formula & symmetry & case & method & first bright exciton energy E$_X$ [eV] \\
\hline
SrB$_2$PtO$_6$ & R-3 & -3.6% biaxial strain in the (0001) plane, other dimensions held & HSE06+BSE & 3.981 \\